Calculated properties

Formula & Space group & Theory & Result \\
\hline
Ag$_{2}$ZnPt & P$\bar{6}$m2 & SevenNet-0 (machine-learned potential) & conventional cell volume 65.94 Å³; number of atoms in the cell 4; volume per atom 16.49 Å³ \\
Al$_{6}$CoGe$_{2}$ & P$\bar{6}$2m & PET-OMat-S (machine-learned potential) & conventional cell volume (9 atoms) 145.2 Å³ \\